Simulation summary

crystal, theory, remark, total (electronic + ionic) out-of-plane dielectric constant of the film
Fm-3m SrF2(111) on Im-3m Mo(110), r2SCAN+rVV10, this method missed its lab check, 6.39
trigonal magnesium hydroxide (0001)/cubic titanium nitride (100) interface, r2SCAN+rVV10, this method missed its lab check, 4.05